Calculated properties

According to PBEsol, ZrHfSiGe (100) (space group Pmn2₁, #31) (7.6 Å thick layer) has a mean NN distance of 2.576 Å, a vertical distance between the film's topmost and bottommost nuclei of 5.973 Å and a shortest interatomic distance of 2.474 Å.